First-principles data

| crystal | space group | theory | result |
|---|---|---|---|
| AuInO2 | P63/mmc | PBEsol | unit-cell volume (8 atoms) 117.3 Å³; volume per atom 14.67 Å³ |
| LaNi$_{4}$Cu | F$\bar{4}$3m | r²SCAN | unit-cell volume 335.8 Å³; number of atoms in the cell 24; volume per atom 13.99 Å³ |